compound; space group; method; remark; mixing enthalpy with respect to P4/mmm Hf2Ru and P4/mmm Nb2Ru [meV/atom]
Ru2NbHf3; No. 119; r²SCAN; doubtful; 8.396